Simulation summary

crystal	symmetry	functional	remark	formation energy from the elements [eV atom⁻¹]	experiment
rock-salt SrS	Fm-3m	PBE0	-	-2.4	formation enthalpy -113.1 kcal/mol (298 K)
Pt$_{2}$MnGa	I4/mmm	r2SCAN	-	-0.7	-
ordered SnTe$_{0.125}$Se$_{0.875}$	Cm	SOGGA	doubtful: it includes the strain energy of another functional's geometry	-0.4	-
Gd$_{3}$CuO$_{6}$	P$\bar{1}$	r2SCAN	-	-3.0	-
Pu$_{2}$Pt$_{2}$In	P4/mbm	r2SCAN	-	-1.0	-
CoNb$_{3}$Se$_{8}$	Pmm2	r2SCAN+rVV10	-	-0.8	-
Mn$_{6}$Ga$_{2}$C	P4/mmm	r2SCAN	-	-0.2	-
Ni$_{5}$Si$_{3}$	Pmmn	r2SCAN	-	-0.5	-
KH3Se2O6	Pbcn	RPBE	-	-0.9	formation enthalpy -1329.1 kJ/mol (polycrystal, 298.15 K, solution calorimetry)
V$_{3}$As$_{2}$	C2/m	r2SCAN	-	-0.6	-
Ir$_{4}$Ge$_{3}$	Pnma	r2SCAN	-	-0.1	-
Cu$_{5}$AuZn$_{6}$	Cmmm	r2SCAN	-	-0.1	-